Simulation summary

Q: What does r2SCAN give for Zr on La's site next to a vacancy of O in hexagonal La2O3 (P-3m1)?
A: The transition level above valence band (+3/+2) is 3.21 eV and the transition level above valence band (+2/+1) is 3.52 eV.

Task: estimate the DD-RSH-CAM result for Te on Hg's site in HgBeTe2 (I-42d).
Answer: transition level above valence band (+2/+1) 0.15 eV, transition level below conduction band (+2/+1) 1.98 eV, transition level above valence band (+1/0) 0.46 eV, transition level below conduction band (+1/0) 1.66 eV, transition level above valence band (0/-1) 1.47 eV and transition level below conduction band (0/-1) 0.65 eV